Simulation summary

* WNiP (space group P31m, #157), substitutional carbon on the phosphorus site (C_P) (3-fold site), 1 of 9 replaced: PET-OMat-S (machine-learned potential) substitution energy E_sub 2.56 eV
* Mg6YAg4 (space group P-6m2, #187), substitutional lithium on the magnesium site (Li_Mg) (13-fold site), 1 of 18 replaced: DFT (LDA) (remark: doubtful: it includes the strain energy of another functional's geometry) substitution energy E_sub 0.13 eV
* LaPd4Zn8 (space group C2/m, #12), substitutional gallium on the zinc site (Ga_Zn) (14-fold site), 1 of 16 replaced: SevenNet-l3i5 (machine-learned potential) substitution energy E_sub -0.18 eV
* CdZn3S4 (space group P-4m2, #115), substitutional indium on the zinc site (In_Zn) (site 1 of 2), 1 of 12 replaced: DFT-HSE06 (remark: doubtful: it includes the strain energy of another functional's geometry) substitution energy E_sub 1.99 eV
* lead(IV) sulfide (space group Pa-3, #205), substitutional indium on the lead site (In_Pb), 1 of 16 replaced: AM05 (remark: doubtful: it includes the strain energy of another functional's geometry) substitution energy E_sub 0.41 eV
* Au5In (space group P4/mmm, #123), substitutional nickel on the gold site (Ni_Au) (next to 9 Au and 1 In), 1 of 20 replaced: DFT-r2SCAN substitution energy E_sub 0.56 eV
* ZrPd3Ge2 (space group Pmc21, #26), substitutional bismuth on the germanium site (Bi_Ge) (next to 8 Pd and 1 Zr), 1 of 8 replaced: DFT-PBEsol substitution energy E_sub 0.97 eV
* GaAl2BP4 (space group Amm2), Si substituting for Al, 1 in 8: DFT-r2SCAN substitution energy E_sub 1.56 eV
* GeSi5C5Sn (space group Pm), Sb substituting for Sn, 1 in 4: DFT-r2SCAN substitution energy E_sub 1.27 eV
* La5Ag2Sn (space group I4/mcm), Lu substituting for La (12-fold site), 1 in 20: DFT-PBEsol substitution energy E_sub 0.13 eV
* CoBiAsO5 (space group P-1, #2), substitutional antimony on the bismuth site (Sb_Bi), 1 of 4 replaced: DFT-r2SCAN substitution energy E_sub -0.02 eV
* AlB2-type molybdenum diboride, substitutional selenium on the boron site (Se_B), 1 of 16 replaced: DFT-HSE06 substitution energy E_sub 5.89 eV
* LiLuS2 (space group R-3m, #166), substitutional phosphorus on the sulfur site (P_S), 1 of 14 replaced: DFT-HSE06 (remark: doubtful: it includes the strain energy of another functional's geometry) substitution energy E_sub 3.39 eV
* RuFeRhGa (space group F-43m, #216), substitutional silver on the ruthenium site (Ag_Ru), 1 of 8 replaced: PET-OMat-S (machine-learned potential) substitution energy E_sub 0.83 eV
* Rb2KTlBr4 (space group P2/m, #10), substitutional tellurium on the bromine site (Te_Br) (next to 2 K, 3 Rb and 1 Tl), 1 of 16 replaced: DFT (LDA) (remark: doubtful: it includes the strain energy of another functional's geometry) substitution energy E_sub 3.30 eV
* CdHg3ZnS5 (space group Cm, #8), substitutional silver on the mercury site (Ag_Hg) (site 3 of 3), 1 of 9 replaced: DFT-HSE06 substitution energy E_sub 1.19 eV